We ran PET-MAD-S 1.6 (machine-learned potential) on Ga₆AsP₂Sb₃ (P31m) and found that its volume of the unit cell is 298.8 Å³ and its number of formula units Z is 1. We ran MACE-MPA-0 (machine-learned potential) on Zr₂Pt₆B (Fm-3m) and found that its volume of the unit cell is 572.9 Å³, its number of formula units Z is 4 and its volume per atom is 15.91 Å³. We ran PBEsol on MgZr₄Cu (P4/mmm) and found that its volume of the unit cell (Z = 1) is 123.2 Å³. When Ag5SbS4 (Cmc21) is calculated with B3LYP (remark: it relaxed far from the starting structure), the volume of the unit cell is 1032 Å³ and the number of atoms in the cell is 40.